Computed values

PBEsol+SOC gives Ir2CoNiCu2Al6 [I4mm, no. 107] (remark: doubtful: it includes the strain energy of another functional's geometry) an energy of mixing from IrCoCuAl3 and IrNiCuAl3 in the P4mm structure of 1.120 meV/atom.